Formula  Space group  System  Method  Remark  Result
AgHg2InSe4  Cm  -  r2SCAN+rVV10  -  cell volume per atom 28.1 Å3/atom
LuBiO3  C2/c  interstitial H  r2SCAN with HSE06 band edges  -  ZPL (h⁺ capture at q = -1) 2.73 eV; classical activation energy for non-radiative capture of a hole by the defect with charge -1 0.06 eV
Na3Rh2PuS6  C2/m  -  r2SCAN shifted to the HSE06 gap  -  589 nm refractive index along an indicatrix axis inclined at 43° to b 2.69; n(589 nm) at 24° from c 2.72; index of refraction at 36° to the a-axis for a wavelength of 589 nm 3.05
CrZr30TiO15N33  P1  -  r²SCAN  the magnetic order is undecided  largest atom-resolved magnetic moment 0.89 μB